DFT results

## tetragonal SnO2 (110)/tetragonal PdSe (110) stack
r²SCAN+rVV10 with HSE06 band edges results
barrier height for holes going from SnO2 to PdSe: -1.96 eV
barrier height for electrons going from PdSe to SnO2: -0.01 eV

## cubic SrO (100)/orthorhombic Sb2S3 (100) stack
r²SCAN+rVV10 with HSE06 band edges results
barrier height for holes going from SrO to Sb2S3: -0.420 eV
barrier height for electrons going from Sb2S3 to SrO: 2.57 eV

## cubic HfO2 (110)/anti-bixbyite Mg3P2 (110) stack
r²SCAN+rVV10 with HSE06 band edges results
barrier height for holes going from HfO2 to Mg3P2: -2.71 eV
barrier height for electrons going from Mg3P2 to HfO2: 0.488 eV

## cubic Bi4Si3O12 (110)/antifluorite Na2Te (110) stack
r²SCAN+rVV10 with HSE06 band edges results
barrier height for holes going from Bi4Si3O12 to Na2Te: -1.53 eV
barrier height for electrons going from Na2Te to Bi4Si3O12: 0.589 eV

## monoclinic YTaO4 (001)/cubic AlP (110) stack
r²SCAN+rVV10 with HSE06 band edges results
barrier height for holes going from YTaO4 to AlP: -3.65 eV
barrier height for electrons going from AlP to YTaO4: -0.283 eV

## c-BN (110)/orthorhombic Ag2SiO3 (011) stack
r²SCAN+rVV10 with HSE06 band edges results
barrier height for holes going from BN to Ag2SiO3: 0.26 eV
barrier height for electrons going from Ag2SiO3 to BN: 4.03 eV

## orthorhombic BeSiN2 (010)/tetragonal ZrO2 (100) stack
r²SCAN+rVV10 with HSE06 band edges results
barrier height for holes going from BeSiN2 to ZrO2: 1.41 eV
barrier height for electrons going from ZrO2 to BeSiN2: 2.22 eV

## tetragonal ZrO2 (100)/orthorhombic Zn2SnO4 (100) [spinel (110)] stack
r²SCAN+rVV10 with HSE06 band edges results
barrier height for holes going from ZrO2 to Zn2SnO4: -1.39 eV
barrier height for electrons going from Zn2SnO4 to ZrO2: 1.49 eV